Simulation summary

Crystal	Space group	Functional	Result
SrYAgSe3	Cmcm	r²SCAN+D3(BJ)	cell volume 604.6 Å³; number of formula units Z 4
Ga2Ge2Te7	C2/m	r2SCAN	cell volume (Z = 2) 838.1 Å³; volume per atom 38.10 Å³
matlockite-type BaFCl	P4/nmm	PET-MAD-S 1.6+D3(BJ) (machine-learned potential)	cell volume 138.7 Å³; number of atoms in the cell 6
V7Ni	I4/mmm	MEAM (force field)	cell volume (16 atoms) 211.5 Å³
Pt5Ga3	Pbam	r2SCAN	cell volume 238.1 Å³; number of atoms in the cell 16
MgCrO4·11H2O	P-1	r²SCAN+rVV10	cell volume (Z = 2) 696.5 Å³; volume per atom 8.930 Å³
A15 trimolybdenum silicide	Pm-3n	LDA	cell volume 113.5 Å³; number of formula units Z 2
Zr2SiC	P6_3/mmc	r2SCAN	cell volume 129.8 Å³; number of formula units Z 2; volume per atom 16.22 Å³
AgMg2GaSe4	I-42m	BEEF-vdW	cell volume 428.5 Å³; number of atoms in the cell 16; volume per atom 26.78 Å³
lead(II) zirconate	P4mm	SevenNet-0+D3(BJ) (machine-learned potential)	cell volume (5 atoms) 74.47 Å³
Cd2Si2BiP3	C2	r²SCAN+rVV10	cell volume 376.2 Å³; number of formula units Z 2
SrGd2Fe2O7	P4_2/mnm	HSE06	cell volume (Z = 4) 598.6 Å³
platinic oxide	P6_3mc	r²SCAN+rVV10	cell volume 69.42 Å³; number of atoms in the cell 6
Sr3ZnO4	I-42m	PET-MAD-S 1.6 (machine-learned potential)	cell volume (16 atoms) 263.4 Å³
MgZn2S3	P3m1	rSCAN	cell volume (6 atoms) 122.8 Å³
dibarium stannate	I4/mmm	PBE	cell volume (Z = 2) 239.8 Å³
PtZn2Cu	Cmmm	r2SCAN	cell volume 107.8 Å³; number of atoms in the cell 8
titanium(IV) oxide(B)	-	BEEF-vdW	cell volume (24 atoms) 295.6 Å³
InGa2N3	Fmm2	rVV10	cell volume 357.7 Å³; number of atoms in the cell 24
GeSi3C4	Pmm2	PET-MAD-S 1.6 (machine-learned potential)	cell volume 85.89 Å³; number of formula units Z 1; volume per atom 10.74 Å³
AlCo6P4	P-6m2	PBEsol	cell volume 119.8 Å³; number of atoms in the cell 11; volume per atom 10.89 Å³
KMn2PS	I4mm	r²SCAN+rVV10	cell volume (10 atoms) 212.7 Å³; volume per atom 21.27 Å³
Li2SrMgP2O8	P-3	PBE	cell volume (Z = 1) 154.0 Å³
Ba4Bi2S	I4/mmm	r2SCAN	cell volume 630.8 Å³; number of atoms in the cell 14